{"formula": "CrSI", "sg": "Pmmn", "xc": "r²SCAN+rVV10", "unit cell volume [Å³]": 153.7, "number of formula units Z": 2}
{"formula": "La4P3Se", "sg": "Cmmm", "xc": "r²SCAN", "unit cell volume (16 atoms) [Å³]": 448.3}
{"formula": "Ga2CuIr", "sg": "P4/mmm", "xc": "PET-OMAD-S (machine-learned potential)", "unit cell volume [Å³]": 53.99, "number of atoms in the cell": 4, "volume per atom [Å³]": 13.50}
{"formula": "CsCl-type LaHg", "sg": "Pm-3m", "xc": "r²SCAN+D4", "unit cell volume (2 atoms) [Å³]": 58.70}